r2SCAN+rVV10 predicts that CdCl2 (space group R-3m) has a shear modulus of elasticity of 11.7 GPa, a modulus of elasticity of 30.1 GPa, a Poisson ratio (ν) of 0.29, a mass per unit volume of 4.11 g/cm3, a bulk modulus of elasticity of 20.9 GPa and a universal elastic anisotropy index of 1.6. In the lab, it shows a density of 4.05 g/cm³ (given as relative density).
r2SCAN+U gives monoclinic iron(II) fluoride (FeF$_{2}$) (space group C2/m, no. 12) an electron occupation of the 3d subshell per iron atom of 6.1, a mean energy of the filled iron 3d states measured from the valence band edge of -3.28 eV, an electron occupation of the 2p subshell per fluorine atom of 5.7 and a mean energy of the filled fluorine 2p states measured from the valence band edge of -5.37 eV.
PBEsol+DMFT at 600 K with a fixed double counting gives Ni3N (space group P6322) a percentage of magnetic-ion-derived states at the poorer edge of the DMFT gap E$_{g}$, reported as 0 if E$_{g}$ is zero or set by a wide band of 0.00 %.
r2SCAN meta-GGA gives monoclinic In$_{2}$AlGa$_{3}$P$_{4}$Sb$_{2}$ (space group Cm, no. 8) an average distance from Ga to its 4 nearest neighbors of 2.498 angstrom and an average distance from Al to its 4 nearest neighbors of 2.482 angstrom.
MACE-MPA-0 (machine-learned potential) predicts that orthorhombic Sr$_{3}$VN$_{3}$ (space group Cmcm, no. 63) has an arithmetic mean of the Voigt and Reuss shear moduli of 36.82 GPa, a VRH-averaged elastic modulus E of 93.70 GPa, a ν$_{H}$ of 0.272, a v$_{L}$ (polycrystal) of 5.117 km s⁻¹, a polycrystalline transverse sound velocity of 2.863 km s⁻¹ and a Debye temperature Θ$_{D}$ from the average sound velocity of 356.9 K.
r2SCAN+rVV10 gives a film of Mo(100) [Im$\bar{3}$m] on SiB$_{3}$(100) [Imma] (remark: this method failed a lab check: work of separation) a work of separation of 4.96 J m⁻².
G0W0 with spin-orbit coupling predicts that Rb3AlO3 (space group P-1) has a calculated band gap of 4.76 eV.
GGA-PBEsol predicts that the (010) face of monoclinic FePdSb$_{4}$ (space group P2$_{1}$/c, no. 14) (12.7 Å slab) (remark: doubtful: the cells may differ in a second way, such as a distortion that only some of them made, so their differences needn't come from the stated change) has an average DOS within approximately ±0.2 eV of the Fermi level of 0.476 states/eV per atom.
r2SCAN meta-GGA predicts that monoclinic Ta$_{2}$Nb$_{4}$Si$_{3}$C$_{3}$ (space group C2/c, no. 15) has a PDOS(E$_{F}$) of tantalum 5d orbitals per eV per atom of Ta of 0.36, a PDOS(E$_{F}$) of niobium 4d orbitals per eV per atom of Nb of 0.43, a PDOS(E$_{F}$) of silicon 3p orbitals per eV per atom of Si of 0.21 and a PDOS(E$_{F}$) of carbon 2p orbitals per eV per atom of C of 0.086.
r2SCAN+rVV10 with HSE06 band edges predicts that Co(0001) on In2O3(110) (bixbyite structure) has an E$_{c}$ − E$_{F}$ at the interface of -0.26 eV.
DFT-LDA gives monoclinic Sc$_{6}$Bi$_{2}$SbTe$_{3}$ (space group C2/m, no. 12) an average DOS within approximately ±0.4 eV of the Fermi level of 0.591 states/eV per atom.
HSE06 hybrid DFT predicts that the (010) face of orthorhombic strontium thioaluminate (SrAl$_{2}$S$_{4}$) (space group Cccm, no. 66) (terminated by half a plane of Sr, with S beneath, from the bulk band edges) has a surface IP of 5.12 eV.
r2SCAN meta-GGA gives trigonal Lu$_{3}$BiSe$_{2}$ (space group P$\bar{3}$m1, no. 164) a nearest-neighbour Lu–Se distance of 2.84 angstrom and a nearest-neighbour Lu–Bi distance of 3.04 angstrom.
HSEsol predicts that trigonal CsBPO$_{4}$F (space group P3, no. 143) has an atomic volume of 14.4 A^3/atom.
r2SCAN+rVV10 gives monoclinic Ba$_{6}$Te$_{2}$Se$_{3}$S (space group C2/m, no. 12) (at 300 kelvin) a lattice thermal conductivity κ$_{L}$ of 3.0 W/m-K, an isotopically pure lattice thermal conductivity of 3.0 W/m-K, a κ$_{lat}$ (grain size 100 nm) of 2.0 W/m-K, a lattice thermal diffusivity of 2.8 mm²/s, a constant-volume heat capacity of 1.07 MJ/(m³ K) and a specific-heat-weighted anharmonic phonon linewidth in percent of frequency of 2.0.
r2SCAN+rVV10 gives a neutral Cd vacancy in HgCd3Se4 (space group P-43m) (Cd-rich) a total moment difference (final − initial) of 0.0 μB.
r2SCAN with HSE06 band edges predicts that As on O's site in α-Al2O3 (space group R-3c) (remark: further charges may be stable) has a ZPL energy for hole capture by the -1 charge state of 4.84 eV, a d$_{FC}$ (hole capture, initial charge state -1) of 1.17 eV, a mean energy of the phonons coupled to hole capture by a centre of charge -1 of 85 meV, a lower bound on the Huang–Rhys factor S for hole capture in charge state -1 of 13.8, a classical hole capture barrier from the configuration coordinate diagram (initial charge -1) of 2.88 eV and an emission peak energy for radiative hole capture in charge state -1 of 3.67 eV.
HSEsol predicts that monoclinic Ir$_{4}$PtNi (space group Pm, no. 6) has a calculated band gap of 0.00 eV.
HSE06 + SOC predicts that electron carriers in tetragonal MgAl$_{2}$Se$_{4}$ (space group I$\bar{4}$, no. 82) has a thermoelectric power (TEP) at room temperature with doping of 1e+18 per cubic centimetre of -381 uV/K, a thermoelectric power (TEP) at room temperature with doping of 1e+19 per cubic centimetre of -196 uV/K, a thermoelectric power (TEP) at room temperature with doping of 1e+20 per cubic centimetre of -80 uV/K and a thermoelectric power (TEP) at room temperature with doping of 1e+21 per cubic centimetre of -31 uV/K.
r2SCAN meta-GGA gives Cu2Sb-type manganese aluminum germanide (space group P4/nmm, no. 129) a shear modulus of elasticity of 72.0 GPa, a modulus of elasticity of 177 GPa, a Poisson ratio (ν) of 0.23, a mass per unit volume of 5.76 g/cm3, a bulk modulus of elasticity of 109 GPa and a universal elastic anisotropy index of 0.37. Measurements on it find a density of 5.65 g/cm³ (tetragonal).
HSE06 hybrid DFT gives a H substitutional on O in amorphous Ta$_{2}$O$_{5}$ (⟨…⟩ over sites) (remark: this method failed its lab check; a learned potential made the glass) a trap level E$_{t}$ − E$_{v}$ (1+/0) of 4.35 eV, a donor ionization energy (1+/0) of 0.53 eV, an acceptor ionization energy (0/1-) of 4.49 eV, a trap depth E$_{c}$ − E$_{t}$ (0/1-) of 0.39 eV, a trap level E$_{t}$ − E$_{v}$ (1+/1-) of 4.42 eV and a trap depth E$_{c}$ − E$_{t}$ (1+/1-) of 0.46 eV.
r2SCAN meta-GGA gives Nb3Ir3Ge2Si (space group P-62m) an average DOS within approximately ±0.2 eV of the Fermi level of 0.840 states/eV per atom.
HSE06 hybrid DFT gives orthorhombic LiCeHf$_{2}$N$_{4}$ (space group Cmcm, no. 63) a calculated band gap of 0.00 eV.
HSE06 hybrid DFT gives orthorhombic C$_{2}$PN$_{3}$Cl$_{4}$ (space group Cmcm, no. 63) a calculated direct gap E$_{g}$^dir of 4.81 eV and a calculated fundamental gap including spin–orbit effects of 4.79 eV.
HSE06 hybrid DFT predicts that orthorhombic LiEu$_{2}$RhN$_{2}$ (space group Pmmm, no. 47) has a calculated band gap of 0.00 eV.
r2SCAN meta-GGA predicts that D03 Fe3Co (space group Fm-3m) has a shear modulus of elasticity of 100 GPa, a modulus of elasticity of 258 GPa, a Poisson ratio (ν) of 0.29, a mass per unit volume of 8.22 g/cm3, a bulk modulus of elasticity of 202 GPa and a universal elastic anisotropy index of 0.35.
r2SCAN meta-GGA gives Ti4Fe2Ga5 (space group P2/m) a product of resistivity and electron mean free path along the least favourable axis of 30.0 ×10⁻¹⁶ Ω m² and a current spin polarization of 25 %.
r2SCAN+rVV10 gives a film of BaCu$_{2}$Se$_{2}$(001) [Pnma] on AlGaN$_{2}$(010) [Pmc2$_{1}$] [wurtzite (10-10)] a work of separation of 1.56 J m⁻², a shortest interatomic distance across the interface of 1.90 angstrom and an interfacial dipole of 0.02 eV.
r2SCAN meta-GGA gives tetragonal ordered ScMg$_{1.5}$Zn$_{0.5}$Au (space group P$\bar{4}$m2, no. 115) a product of resistivity and electron mean free path along the least favourable axis of 19.4 ×10⁻¹⁶ Ω m².
r2SCAN meta-GGA gives TlRhF4 (space group C2/c) a bulk modulus B of 49 GPa.
r2SCAN meta-GGA gives BaPdIn2Si (space group I4mm) a principal EFG component V$_{zz}$ at the Si site of -1.16 ×10²¹ V/m² and a quadrupole asymmetry parameter for silicon of 0.00.
r2SCAN+U gives Sr3TiMoO7 (space group #44) a mean atoms-in-molecules (AIM) charge on Sr of 1.61 e, a mean atoms-in-molecules (AIM) charge on Ti of 2.36 e, a mean atoms-in-molecules (AIM) charge on Mo of 2.32 e and a mean atoms-in-molecules (AIM) charge on O of -1.36 e.